DFT results

According to r2SCAN+rVV10, orthorhombic IrF4 (iridium(IV) fluoride) [Cmce] has an in-plane m_h* of 9.9 mₑ, a m_dh* of 11 mₑ, a hole effective density of states (Nv) at room temperature of 9.4e+20 cm^-3, a spacing between the uppermost valence band and the next one of like spin of 0.00 eV and an energy separation between the spin-up and spin-down valence-band maxima of 0.26 eV.